| formula | symmetry | case | theory | remark | result |
|---|---|---|---|---|---|
| Ga4ZnAs4S | R3m | free holes | HSE06 with spin–orbit coupling | - | thermoelectric power (TEP) at 600 K with doping of 1e+18 per cubic centimetre 474 uV/K; thermoelectric power (TEP) at 600 K with doping of 1e+19 per cubic centimetre 281 uV/K; thermoelectric power (TEP) at 600 K with doping of 1e+20 per cubic centimetre 131 uV/K; thermoelectric power (TEP) at 600 K with doping of 1e+21 per cubic centimetre 50 uV/K |
| Na4B2O5 | C2/c | electrons in the conduction band | HSE06 with spin–orbit coupling | - | thermoelectric power (TEP) at 600 K with doping of 1e+18 per cubic centimetre -502 uV/K; thermoelectric power (TEP) at 600 K with doping of 1e+19 per cubic centimetre -306 uV/K; thermoelectric power (TEP) at 600 K with doping of 1e+20 per cubic centimetre -130 uV/K |
| keutschite (Cu2AgAsS4) | - | electrons in the conduction band | r2SCAN with spin–orbit coupling | The undoped crystal's own electrons and holes change the coefficient by 10 μV/K or more up to 10¹⁸ per cm³ at 600 K and up to 10¹⁹ at 900 K, and the second set's often at heavier doping and lower temperature too. Those values hang on the gap, and on giving electrons and holes the same relaxation time. r2SCAN usually makes a gap too narrow. HSE06 gives these bands a gap of 1.21 eV | thermoelectric power (TEP) at 600 K with doping of 1e+18 per cubic centimetre -306 uV/K; thermoelectric power (TEP) at 600 K with doping of 1e+19 per cubic centimetre -321 uV/K; thermoelectric power (TEP) at 600 K with doping of 1e+20 per cubic centimetre -186 uV/K; thermoelectric power (TEP) at 600 K with doping of 1e+21 per cubic centimetre -82 uV/K |
| CdAsP | I212121 | electrons | HSE06 with spin–orbit coupling | - | thermoelectric power (TEP) at 600 K with doping of 1e+18 per cubic centimetre -479 uV/K; thermoelectric power (TEP) at 600 K with doping of 1e+19 per cubic centimetre -286 uV/K; thermoelectric power (TEP) at 600 K with doping of 1e+20 per cubic centimetre -126 uV/K |
| ordered BeSnAs1.5P0.5 | C2 | electrons in the conduction band | HSE06 with spin–orbit coupling | - | thermoelectric power (TEP) at 600 K with doping of 1e+18 per cubic centimetre -550 uV/K; thermoelectric power (TEP) at 600 K with doping of 1e+19 per cubic centimetre -354 uV/K; thermoelectric power (TEP) at 600 K with doping of 1e+20 per cubic centimetre -177 uV/K; thermoelectric power (TEP) at 600 K with doping of 1e+21 per cubic centimetre -95 uV/K |
| RuPSe | P2_1/c | free holes | r2SCAN with spin–orbit coupling | The undoped crystal's own electrons and holes change the coefficient by 10 μV/K or more up to 10¹⁹ per cm³ at 600 K and up to 10²⁰ at 900 K, and the second set's often at heavier doping and lower temperature too. Those values hang on the gap, and on giving electrons and holes the same relaxation time. r2SCAN usually makes a gap too narrow. HSE06 gives these bands a gap of 0.81 eV | thermoelectric power (TEP) at 600 K with doping of 1e+18 per cubic centimetre 151 uV/K; thermoelectric power (TEP) at 600 K with doping of 1e+19 per cubic centimetre 300 uV/K; thermoelectric power (TEP) at 600 K with doping of 1e+20 per cubic centimetre 188 uV/K; thermoelectric power (TEP) at 600 K with doping of 1e+21 per cubic centimetre 80 uV/K |
| defect chalcopyrite HgGa2Se4 | I-4 | electrons | HSE06 with spin–orbit coupling | - | thermoelectric power (TEP) at 600 K with doping of 1e+18 per cubic centimetre -346 uV/K; thermoelectric power (TEP) at 600 K with doping of 1e+19 per cubic centimetre -164 uV/K; thermoelectric power (TEP) at 600 K with doping of 1e+20 per cubic centimetre -55 uV/K |
| rock-salt YN | - | electrons in the conduction band | r2SCAN with spin–orbit coupling | The undoped crystal's own electrons and holes change the coefficient by 10 μV/K or more up to 10¹⁸ per cm³ at 600 K and up to 10¹⁹ at 900 K, and the second set's often at heavier doping and lower temperature too. Those values hang on the gap, and on giving electrons and holes the same relaxation time. r2SCAN usually makes a gap too narrow. HSE06 gives these bands a gap of 1.07 eV | thermoelectric power (TEP) at 600 K with doping of 1e+18 per cubic centimetre -493 uV/K; thermoelectric power (TEP) at 600 K with doping of 1e+19 per cubic centimetre -331 uV/K; thermoelectric power (TEP) at 600 K with doping of 1e+20 per cubic centimetre -151 uV/K; thermoelectric power (TEP) at 600 K with doping of 1e+21 per cubic centimetre -45 uV/K |